Simulation summary

formula	symmetry	functional	result
2H-vanadium disulfide	P63/mmc	r2SCAN+rVV10	unit cell volume 116.9 Å³; number of atoms in the cell 6; volume per atom 19.49 Å³
SrO	P63/mmc	r2SCAN+SOC	volume of the unit cell (Z = 2) 81.23 Å³
GdMg8Ni4	I4/mmm	PBE+U	cell volume V (Z = 2) 459.7 Å³
Re3Zr4	P6/mmm	r2SCAN	cell volume (7 atoms) 134.0 Å³
chalcopyrite ZnGeP2	I-42d	HSE06	unit cell volume 321.9 Å³; number of formula units Z 4; volume per atom 20.12 Å³
NiPt2Y3	P4/mmm	PBEsol	cell volume V (Z = 1) 119.6 Å³
InIrRhTi	I-4m2	PBEsol	conventional cell volume (Z = 2) 122.7 Å³
TaBr4F6	P21/c	r2SCAN+rVV10	conventional cell volume 435.8 Å³; number of atoms in the cell 22
Pt8Sn	I4/mmm	r2SCAN	unit cell volume (Z = 2) 282.4 Å³; volume per atom 15.69 Å³
Au4HfMn	C2/m	HSE06	unit cell volume (12 atoms) 214.8 Å³
BiO4Sc	P2/c	r2SCAN+rVV10	conventional cell volume 150.0 Å³; number of atoms in the cell 12
MoNb3Si2	Fmm2	PET-MAD-S 1.6 (machine-learned potential)	unit cell volume 378.9 Å³; number of formula units Z 4
HfMnN2	P3m1	SevenNet-0 (machine-learned potential)	volume of the unit cell 48.96 Å³; number of formula units Z 1; volume per atom 12.24 Å³
AlNbZr	P63/mmc	r2SCAN	unit-cell volume 112.6 Å³; number of formula units Z 2; volume per atom 18.76 Å³
Cu3Hg2In3Te8	P-4	SevenNet-l3i5 (machine-learned potential)	unit cell volume (16 atoms) 521.1 Å³
NaCl-type gallium phosphide	-	GFN1-xTB (tight binding)	unit-cell volume (Z = 4) 149.2 Å³
Cd2HgSeTe2	P3m1	LDA	conventional cell volume (6 atoms) 190.0 Å³
Sb2Zn	I4122	HSE06	unit-cell volume (12 atoms) 335.5 Å³
Pb2Sn2S3Se	R-3m	PBEsol	cell volume V (hexagonal axes) 607.8 Å³; number of formula units Z 3
HfTiZr2O8	Immm	r2SCAN	conventional cell volume 292.0 Å³; number of formula units Z 2
BSn2Zr6	P-62m	PBE	cell volume (Z = 1) 188.4 Å³
hexagonal yttria	P-3m1	PET-OMat-S (machine-learned potential)	unit cell volume 68.74 Å³; number of atoms in the cell 5
HfSiTi	I4/mmm	HSE03	unit-cell volume (Z = 4) 205.4 Å³; volume per atom 17.12 Å³
Br6CsFr2K3	C2/m	r2SCAN+rVV10	cell volume V 993.8 Å³; number of formula units Z 2